Calculated properties

Within r2SCAN meta-GGA, TaPt2 [Cmcm, No. 63] (temp. 600 K) (remark: metallic, and in good metals electrons carry most of the heat; by r2SCAN, their part is 32 W/(m K) at 300 K; the lattice part leaves out scattering by electrons, so may be too high) is found to have a κ_L of 1.4 W m-1 K-1, an isotopically pure lattice thermal conductivity of 1.4 W m-1 K-1, a κ_L at 100 nm grain size of 1.2 W m-1 K-1, a lattice thermal diffusivity α_L of 0.54 mm²/s, an isochoric volumetric heat capacity of 2.55 MJ/(m³ K) and an anharmonic linewidth/frequency (heat-capacity-weighted, %) of 5.9.
Within r2SCAN meta-GGA, Li3VO4·6H2O [R3, No. 146] (temp. 300 K) is found to have a κ_L of 3.0 W m-1 K-1, an isotopically pure lattice thermal conductivity of 3.0 W m-1 K-1, a κ_L at 100 nm grain size of 2.3 W m-1 K-1, a lattice thermal diffusivity α_L of 1.3 mm²/s and an isochoric volumetric heat capacity of 2.32 MJ/(m³ K).
Within r2SCAN meta-GGA, NaCrSeS [R3m, No. 160] (temp. 600 K) is found to have a κ_L of 3.0 W m-1 K-1, an isotopically pure lattice thermal conductivity of 3.1 W m-1 K-1, a κ_L at 100 nm grain size of 2.6 W m-1 K-1, a lattice thermal diffusivity α_L of 1.4 mm²/s, an isochoric volumetric heat capacity of 2.11 MJ/(m³ K) and an anharmonic linewidth/frequency (heat-capacity-weighted, %) of 3.1.
Within r²SCAN+rVV10, Ba4PdP2 [I-42d, No. 122] (temp. 600 K) is found to have a lattice thermal conductivity κ_L in the a direction of 0.66 W m-1 K-1, a lattice contribution to the b-axis thermal conductivity of 0.66 W m-1 K-1 and a lattice thermal conductivity κ_l in the c direction of 0.79 W m-1 K-1.
pyrochlore Hg2Ni2OF6 (temp. 600 K) was studied in r²SCAN+U, where its κ_L equals 1.9 W m-1 K-1, its isotopically pure lattice thermal conductivity equals 1.9 W m-1 K-1, its κ_L at 100 nm grain size equals 1.6 W m-1 K-1, its lattice thermal diffusivity α_L equals 0.59 mm²/s, its isochoric volumetric heat capacity equals 3.15 MJ/(m³ K) and its anharmonic linewidth/frequency (heat-capacity-weighted, %) equals 7.2.
SrBi2Se4 [R-3m, No. 166] (temp. 600 K) was studied in r²SCAN+rVV10, where its κ_L equals 1.1 W m-1 K-1, its isotopically pure lattice thermal conductivity equals 1.1 W m-1 K-1, its κ_L at 100 nm grain size equals 0.95 W m-1 K-1, its lattice thermal diffusivity α_L equals 0.82 mm²/s, its isochoric volumetric heat capacity equals 1.39 MJ/(m³ K) and its anharmonic linewidth/frequency (heat-capacity-weighted, %) equals 6.0.
Within r2SCAN meta-GGA, YMoN3 [P21/m] (at 300 K) is found to have a κ_L of 15 W m-1 K-1, an isotopically pure lattice thermal conductivity of 15 W m-1 K-1, a κ_L at 100 nm grain size of 8.3 W m-1 K-1, a lattice thermal diffusivity α_L of 7.4 mm²/s, an isochoric volumetric heat capacity of 1.98 MJ/(m³ K) and an anharmonic linewidth/frequency (heat-capacity-weighted, %) of 1.3.
Ca3Ta2O8 [I41/a] (at 300 K) was studied in r2SCAN meta-GGA, where its κ_L equals 2.0 W m-1 K-1, its isotopically pure lattice thermal conductivity equals 2.0 W m-1 K-1, its κ_L at 100 nm grain size equals 1.7 W m-1 K-1, its lattice thermal diffusivity α_L equals 0.82 mm²/s, its isochoric volumetric heat capacity equals 2.45 MJ/(m³ K) and its anharmonic linewidth/frequency (heat-capacity-weighted, %) equals 3.5.
monoclinic europium(II) iodide (temp. 300 K) was studied in r²SCAN+rVV10, where its lattice thermal conductivity κ_L in the a direction equals 0.56 W m-1 K-1, its lattice contribution to the b-axis thermal conductivity equals 0.84 W m-1 K-1 and its lattice thermal conductivity κ_l in the c direction equals 0.63 W m-1 K-1.
AgPdInO4 [Imma, No. 74] (temp. 300 K) was studied in r2SCAN meta-GGA, where its κ_L equals 4.0 W m-1 K-1, its isotopically pure lattice thermal conductivity equals 4.0 W m-1 K-1, its κ_L at 100 nm grain size equals 3.1 W m-1 K-1, its lattice thermal diffusivity α_L equals 1.6 mm²/s, its isochoric volumetric heat capacity equals 2.49 MJ/(m³ K) and its anharmonic linewidth/frequency (heat-capacity-weighted, %) equals 1.8.
Eu2(CN2)Cl2 [C2/m, No. 12] (temp. 300 K) was studied in r2SCAN meta-GGA, where its κ_L equals 3.7 W m-1 K-1, its isotopically pure lattice thermal conductivity equals 3.7 W m-1 K-1, its κ_L at 100 nm grain size equals 2.5 W m-1 K-1, its lattice thermal diffusivity α_L equals 2.3 mm²/s, its isochoric volumetric heat capacity equals 1.64 MJ/(m³ K) and its anharmonic linewidth/frequency (heat-capacity-weighted, %) equals 2.1.
Mg(VO)2(PO4)2 [C2/m, No. 12] (temp. 300 K) was studied in r²SCAN+U, where its κ_L equals 8.1 W m-1 K-1, its isotopically pure lattice thermal conductivity equals 8.1 W m-1 K-1, its κ_L at 100 nm grain size equals 5.6 W m-1 K-1, its lattice thermal diffusivity α_L equals 3.5 mm²/s, its isochoric volumetric heat capacity equals 2.30 MJ/(m³ K) and its anharmonic linewidth/frequency (heat-capacity-weighted, %) equals 1.4.
Within r2SCAN meta-GGA, monoclinic lutetium oxide (temp. 300 K) is found to have a lattice thermal conductivity κ_L in the a direction of 4.4 W m-1 K-1, a lattice contribution to the b-axis thermal conductivity of 6.1 W m-1 K-1 and a lattice thermal conductivity κ_l in the c direction of 4.3 W m-1 K-1. In the lab, Lu2O3 (bixbyite, Ia-3) shows a thermal conductivity of 12.5 W/(m K) (298 K). In the lab, Lu2O3 (cubic, Ia-3) shows a thermal conductivity of 12.5 W/(m K).
Na2ZnSi2O6 [Fdd2, No. 43] (temp. 300 K) was studied in r2SCAN meta-GGA, where its lattice thermal conductivity κ_L in the a direction equals 2.7 W m-1 K-1, its lattice contribution to the b-axis thermal conductivity equals 2.6 W m-1 K-1 and its lattice thermal conductivity κ_l in the c direction equals 2.5 W m-1 K-1.
BaPdO2 [Cmcm, No. 63] (temp. 600 K) was studied in r2SCAN meta-GGA, where its κ_L equals 3.5 W m-1 K-1, its isotopically pure lattice thermal conductivity equals 3.5 W m-1 K-1, its κ_L at 100 nm grain size equals 2.8 W m-1 K-1, its lattice thermal diffusivity α_L equals 1.7 mm²/s, its isochoric volumetric heat capacity equals 2.08 MJ/(m³ K) and its anharmonic linewidth/frequency (heat-capacity-weighted, %) equals 5.1.
Within r²SCAN+U, Mn2(SO4)(OH)2 [C2/c, No. 15] (temp. 300 K) is found to have a κ_L of 2.2 W m-1 K-1, an isotopically pure lattice thermal conductivity of 2.2 W m-1 K-1, a κ_L at 100 nm grain size of 1.8 W m-1 K-1, a lattice thermal diffusivity α_L of 0.90 mm²/s and an isochoric volumetric heat capacity of 2.45 MJ/(m³ K).
Within r2SCAN meta-GGA, strontium metatantalate [P4/mmm, No. 123] (temp. 300 K) is found to have a lattice thermal conductivity κ_L in the a direction of 9.3 W m-1 K-1, a lattice contribution to the b-axis thermal conductivity of 9.3 W m-1 K-1 and a lattice thermal conductivity κ_l in the c direction of 6.4 W m-1 K-1.
RhAsTe [P2_13, No. 198] (temp. 600 K) was studied in r2SCAN meta-GGA, where its κ_L equals 9.2 W m-1 K-1, its isotopically pure lattice thermal conductivity equals 9.4 W m-1 K-1, its κ_L at 100 nm grain size equals 6.1 W m-1 K-1, its lattice thermal diffusivity α_L equals 4.5 mm²/s, its isochoric volumetric heat capacity equals 2.05 MJ/(m³ K) and its anharmonic linewidth/frequency (heat-capacity-weighted, %) equals 0.52.
Within r2SCAN meta-GGA, CaZnSi2N4 [I-4, No. 82] (temp. 600 K) is found to have a lattice thermal conductivity κ_L in the a direction of 4.6 W m-1 K-1, a lattice contribution to the b-axis thermal conductivity of 4.6 W m-1 K-1 and a lattice thermal conductivity κ_l in the c direction of 3.9 W m-1 K-1.
Within r2SCAN meta-GGA, RbNd2CuS4 [Cmcm, No. 63] (temp. 600 K) is found to have a κ_L of 1.1 W m-1 K-1, an isotopically pure lattice thermal conductivity of 1.1 W m-1 K-1, a κ_L at 100 nm grain size of 0.94 W m-1 K-1, a lattice thermal diffusivity α_L of 0.71 mm²/s, an isochoric volumetric heat capacity of 1.61 MJ/(m³ K) and an anharmonic linewidth/frequency (heat-capacity-weighted, %) of 6.6.
Within r2SCAN meta-GGA, barium zirconium borate [R-3c, No. 167] (temp. 300 K) is found to have a lattice thermal conductivity κ_L in the a direction of 2.1 W m-1 K-1, a lattice contribution to the b-axis thermal conductivity of 2.1 W m-1 K-1 and a lattice thermal conductivity κ_l in the c direction of 1.6 W m-1 K-1.
BiCu3S4 [Pmn2_1, No. 31] (temp. 300 K) was studied in r2SCAN meta-GGA (remark: metallic, and in good metals electrons carry most of the heat; the lattice part leaves out scattering by electrons, so may be too high), where its κ_L equals 1.1 W m-1 K-1, its isotopically pure lattice thermal conductivity equals 1.1 W m-1 K-1, its κ_L at 100 nm grain size equals 0.95 W m-1 K-1, its lattice thermal diffusivity α_L equals 0.60 mm²/s, its isochoric volumetric heat capacity equals 1.91 MJ/(m³ K) and its anharmonic linewidth/frequency (heat-capacity-weighted, %) equals 4.1.
CuAl2Cr3S8 [R3m, No. 160] (temp. 300 K) was studied in r2SCAN meta-GGA, where its lattice thermal conductivity κ_L in the a direction equals 12 W m-1 K-1, its lattice contribution to the b-axis thermal conductivity equals 12 W m-1 K-1 and its lattice thermal conductivity κ_l in the c direction equals 11 W m-1 K-1.
Within r²SCAN+rVV10, CsEr6CI12 [R-3] (at 300 K) is found to have a lattice thermal conductivity κ_L in the a direction of 0.50 W m-1 K-1, a lattice contribution to the b-axis thermal conductivity of 0.50 W m-1 K-1 and a lattice thermal conductivity κ_l in the c direction of 0.61 W m-1 K-1.
Within r2SCAN meta-GGA, potassium hexahydroxoplumbate(IV) [R-3, No. 148] (temp. 300 K) is found to have a κ_L of 2.0 W m-1 K-1, an isotopically pure lattice thermal conductivity of 2.0 W m-1 K-1, a κ_L at 100 nm grain size of 1.7 W m-1 K-1, a lattice thermal diffusivity α_L of 0.86 mm²/s and an isochoric volumetric heat capacity of 2.30 MJ/(m³ K).
Within r²SCAN+U, Ca2Mo3O8 [P-1] (at 300 K) is found to have a κ_L of 7.5 W m-1 K-1, an isotopically pure lattice thermal conductivity of 7.6 W m-1 K-1, a κ_L at 100 nm grain size of 5.1 W m-1 K-1, a lattice thermal diffusivity α_L of 3.1 mm²/s, an isochoric volumetric heat capacity of 2.39 MJ/(m³ K) and an anharmonic linewidth/frequency (heat-capacity-weighted, %) of 1.5.
Within r2SCAN meta-GGA, PtSiSb [Pbca, No. 61] (temp. 600 K) is found to have a κ_L of 7.3 W m-1 K-1, an isotopically pure lattice thermal conductivity of 7.4 W m-1 K-1, a κ_L at 100 nm grain size of 4.5 W m-1 K-1, a lattice thermal diffusivity α_L of 3.5 mm²/s, an isochoric volumetric heat capacity of 2.07 MJ/(m³ K) and an anharmonic linewidth/frequency (heat-capacity-weighted, %) of 1.2.
Li2Cu2TeO6 [C2/m] (at 300 K) was studied in r2SCAN meta-GGA, where its lattice thermal conductivity κ_L in the a direction equals 6.2 W m-1 K-1, its lattice contribution to the b-axis thermal conductivity equals 10 W m-1 K-1 and its lattice thermal conductivity κ_l in the c direction equals 3.6 W m-1 K-1.
Within r2SCAN meta-GGA, Cu6TaNbS8 [P-4m2, No. 115] (temp. 600 K) is found to have a lattice thermal conductivity κ_L in the a direction of 1.8 W m-1 K-1, a lattice contribution to the b-axis thermal conductivity of 1.8 W m-1 K-1 and a lattice thermal conductivity κ_l in the c direction of 1.9 W m-1 K-1.
RbAgSe4 [P212121] (at 300 K) was studied in r²SCAN+rVV10, where its κ_L equals 0.40 W m-1 K-1, its isotopically pure lattice thermal conductivity equals 0.40 W m-1 K-1, its κ_L at 100 nm grain size equals 0.35 W m-1 K-1, its lattice thermal diffusivity α_L equals 0.28 mm²/s, its isochoric volumetric heat capacity equals 1.42 MJ/(m³ K) and its anharmonic linewidth/frequency (heat-capacity-weighted, %) equals 5.2.
Sr2PN3 [Cmce, No. 64] (temp. 600 K) was studied in r2SCAN meta-GGA, where its lattice thermal conductivity κ_L in the a direction equals 4.5 W m-1 K-1, its lattice contribution to the b-axis thermal conductivity equals 2.6 W m-1 K-1 and its lattice thermal conductivity κ_l in the c direction equals 3.0 W m-1 K-1.
Within r2SCAN meta-GGA, Cu2ZnIn2S5 [Cm, No. 8] (temp. 300 K) is found to have a lattice thermal conductivity κ_L in the a direction of 7.8 W m-1 K-1, a lattice contribution to the b-axis thermal conductivity of 8.9 W m-1 K-1 and a lattice thermal conductivity κ_l in the c direction of 7.7 W m-1 K-1.